Simulation summary

* YKTe₂ (#166): r²SCAN+rVV10 V_zz(Te) -0.50 ×10²¹ V/m², EFG asymmetry parameter η at the Te site 0.00